Computed values

cesium samarium copper selenide (CsSm$_2$CuSe$_4$) (space group Cmcm, orthorhombic) by r²SCAN+rVV10 -> mean energy of the filled selenium 4p states measured from the valence band edge -2.64 eV